We ran r2SCAN+rVV10 on IrLa6Te5 (space group C2/m) and found that its μ_Ir is -0.08 μ_B.
When InCa3H2 (space group Cmcm) is calculated with r2SCAN, the μ_In is 0.27 μ_B.
We ran r2SCAN+rVV10 on MnSeS (space group C2/m) and found that its μ_Se is -0.13 μ_B and its μ_S is -0.10 μ_B.
When NiBiLa2O6 (space group P2_1/c) is calculated with r2SCAN+U, the μ_Bi is -0.10 μ_B and the μ_Ni is 1.62 μ_B.
We ran r2SCAN on CoIr3 (space group R-3m) and found that its μ_Co is 1.95 μ_B.
We ran r2SCAN on Ce2PbNa3S6 (space group C2/m) and found that its μ_Ce is 0.56 μ_B.
When Co5FeO12 (space group C2/m) is calculated with r2SCAN+U+rVV10, the μ_Fe is 2.84 μ_B.
When Ni2MnNb (space group P4/mmm) is calculated with r2SCAN, the μ_Nb is -0.66 μ_B, the μ_Mn is 2.79 μ_B and the μ_Ni is 0.03 μ_B.
We ran r2SCAN on Zn2AuLa6 (space group Fmmm) and found that its μ_Zn is -0.07 μ_B.
We ran r2SCAN+rVV10 on Pu3RbI8 (space group R-3m) and found that its μ_Pu is 5.43 μ_B.
We ran r2SCAN on TaMnRuIr (space group F-43m) and found that its μ_Mn is 3.97 μ_B, its μ_Ru is 0.52 μ_B and its μ_Ir is 0.36 μ_B.
We ran r2SCAN+rVV10 on Pu2CaRb3S6 (space group C2/m) and found that its μ_Pu is 4.40 μ_B.
When Zn4Ru (space group I4/m) is calculated with r2SCAN, the μ_Ru is 0.16 μ_B.
We ran r2SCAN+U on GdNiO3 (space group R-3c) and found that its μ_Ni is 1.17 μ_B and its μ_O is -0.08 μ_B.
When Pd3Li4KF12 (space group Im-3) is calculated with r2SCAN, the μ_Pd is 0.21 μ_B.
We ran r2SCAN on Rb4CaPu3O8 (space group R-3m) and found that its μ_Pu is 4.14 μ_B.
When Rb3Zn2VF9 (space group P-3m1) is calculated with r2SCAN+U, the μ_V is 2.29 μ_B.
When CuCeOSe (space group P4/nmm) is calculated with r2SCAN, the μ_Ce is 0.92 μ_B.
When PtFe2W (space group I-4m2) is calculated with r2SCAN, the μ_W is -0.63 μ_B and the μ_Pt is -0.04 μ_B.
When Ag3Se2 (space group P-421m) is calculated with r2SCAN, the μ_Se is 0.12 μ_B.
We ran r2SCAN+rVV10 on TaHgSe2 (space group P-6m2) and found that its μ_Ta is 0.35 μ_B.
When IrYLa2 (space group Pnma) is calculated with r2SCAN, the μ_La is 0.05 μ_B and the μ_Y is 0.05 μ_B.
We ran r2SCAN on Mo3Pu2Si4 (space group P2_1/c) and found that its μ_Pu is 4.62 μ_B.
When Cr4OF11 (space group P1) is calculated with r2SCAN+U, the μ_O is -0.38 μ_B.
When NiBaCsCl6 (space group I-4m2) is calculated with r2SCAN+U+rVV10, the μ_Ni is 1.23 μ_B.
When Cs3Mn2Br8 (space group R-3m) is calculated with r2SCAN+U+rVV10, the μ_Mn is 4.24 μ_B.
We ran r2SCAN on V2Mg2CuO8 (space group P2_1/c) and found that its μ_Cu is 0.67 μ_B.
When VCrSe3 (space group R-3) is calculated with r2SCAN, the μ_Cr is 3.00 μ_B, the μ_V is 1.89 μ_B and the μ_Se is -0.14 μ_B.
When AlMnVC (space group P-3m1) is calculated with r2SCAN, the μ_Mn is 2.36 μ_B and the μ_Al is -0.05 μ_B.
We ran r2SCAN+rVV10 on NpNaCsBr6 (space group P-31c) and found that its μ_Np is 2.97 μ_B.
When IrNi4Co4 (space group I4/mmm) is calculated with r2SCAN, the μ_Co is 2.02 μ_B, the μ_Ni is 0.77 μ_B and the μ_Ir is 0.77 μ_B.
We ran r2SCAN on PuNpNa2N4 (space group P2/m) and found that its μ_Np is 1.33 μ_B and its μ_Pu is 3.55 μ_B.